DFT results

Y2GaCu3O6 (space group C2/m) by DFT (PBEsol) (remark: doubtful: it relaxed to a cell whose proportions differ from the given one's by over 8%) => maximum zone-centre vibrational frequency of the computational cell 679.5 cm⁻¹, alloy formation enthalpy from the R3̄m parent compounds YCuO₂ and GaCuO₂ 55.12 meV per atom
LiVS₃ (space group No. 1) by HSE06 hybrid DFT => maximum zone-centre vibrational frequency of the computational cell 578.1 cm⁻¹
MnCr2Se4 (space group P-1), -3% biaxial strain in the (001) plane by PET-OMat-S (machine-learned potential) (remark: doubtful) => maximum zone-centre vibrational frequency of the computational cell 270.0 cm⁻¹, energy difference ΔE with respect to the unstrained lattice 12.30 meV per atom, average in-plane stress (σxx + σyy)/2 (tensile > 0) -3.279 GPa
NbMo2W (space group P4/mmm) by PET-MAD-S 1.6 (machine-learned potential) => maximum zone-centre vibrational frequency of the computational cell 235.7 cm⁻¹, alloy formation enthalpy from the P4/mmm parent compounds NbW₃ and NbMo₃ -27.53 meV per atom
Mg3Hf3Ir3In2Ga (space group Imm2) by HSE06 hybrid DFT => maximum zone-centre vibrational frequency of the computational cell 325.8 cm⁻¹, alloy formation enthalpy from the F4̄3m parent compounds MgHfIrIn and MgHfIrGa 2.269 meV per atom
Na₃LiC₂O₆ (space group No. 187) by SevenNet-l3i5+D3(BJ) (machine-learned potential) => maximum zone-centre vibrational frequency of the computational cell 1438 cm⁻¹
Ag₄Au₅Cu₆ (space group No. 146) by PET-MAD-S 1.6 (machine-learned potential) => maximum zone-centre vibrational frequency of the computational cell 215.4 cm⁻¹, alloy formation enthalpy from the P3̄m1 parent compounds Au₃Cu₂ and Ag₃Cu₂ -17.85 meV per atom
RbPbSbBr₄Cl₂ (space group No. 5) by r2SCAN meta-GGA => maximum zone-centre vibrational frequency of the computational cell 215.1 cm⁻¹, alloy formation enthalpy from the P312 parent compounds RbPbSbCl₆ and RbPbSbBr₆ -0.961 meV per atom
In4Bi3SbS12 (space group Pm) by r2SCAN meta-GGA => maximum zone-centre vibrational frequency of the computational cell 317.3 cm⁻¹, alloy formation enthalpy from the Pnma parent compounds InSbS₃ and InBiS₃ 1.465 meV per atom
TiSn₃O₈ (space group No. 21) by rigid-ion Morse (force field) => maximum zone-centre vibrational frequency of the computational cell 869.4 cm⁻¹, alloy formation enthalpy from the I41/amd parent compounds TiO₂ and SnO₂ 7.075 meV per atom
CsI3 (space group R-3m) by DFT (PBEsol) => maximum zone-centre vibrational frequency of the computational cell 147.9 cm⁻¹
CdHgSe2 (space group Cm) by r2SCAN meta-GGA => maximum zone-centre vibrational frequency of the computational cell 180.9 cm⁻¹, alloy formation enthalpy from the P63mc parent compounds CdSe and HgSe 4.160 meV per atom
RhPI₂ (space group No. 156) by DFT-LDA => maximum zone-centre vibrational frequency of the computational cell 441.5 cm⁻¹
Hf₄Ge₄Se₃S (space group No. 107) by r2SCAN meta-GGA => maximum zone-centre vibrational frequency of the computational cell 255.9 cm⁻¹, alloy formation enthalpy from the P4/nmm parent compounds HfGeSe and HfGeS 8.974 meV per atom
ZrTi₂GeO₈ (space group No. 47) by r2SCAN meta-GGA => maximum zone-centre vibrational frequency of the computational cell 860.6 cm⁻¹
CaLaFe₂C₂ (space group No. 74) by PET-OMat-S (machine-learned potential) => maximum zone-centre vibrational frequency of the computational cell 567.0 cm⁻¹, alloy formation enthalpy from the P4/nmm parent compounds CaFeC and LaFeC 6.125 meV per atom
Ga₂AlAs₃ (space group No. 119) by r2SCAN meta-GGA => maximum zone-centre vibrational frequency of the computational cell 380.7 cm⁻¹
MgAgSeSO₆ (space group No. 8) by SevenNet-l3i5 (machine-learned potential) => maximum zone-centre vibrational frequency of the computational cell 1029 cm⁻¹
SnCdHg₂S₄ (space group No. 82) by PET-OMAD-S (machine-learned potential) => maximum zone-centre vibrational frequency of the computational cell 268.9 cm⁻¹
Fe₂RuAl₃ (space group No. 123) by SevenNet-l3i5 (machine-learned potential) => maximum zone-centre vibrational frequency of the computational cell 400.8 cm⁻¹
VFe₂ScN (space group No. 123) by HSE06 hybrid DFT (remark: doubtful) => maximum zone-centre vibrational frequency of the computational cell 577.9 cm⁻¹
Na3Cu2AuC6 (space group C2/m) by HSE06 hybrid DFT => maximum zone-centre vibrational frequency of the computational cell 2055 cm⁻¹
Zn₃CdS₄ (space group No. 215) by r2SCAN meta-GGA => maximum zone-centre vibrational frequency of the computational cell 323.6 cm⁻¹, alloy formation enthalpy from the F4̄3m parent compounds ZnS and CdS 17.21 meV per atom
Na₄BrCl₃ (space group No. 38) by DFT (PBEsol) => maximum zone-centre vibrational frequency of the computational cell 208.9 cm⁻¹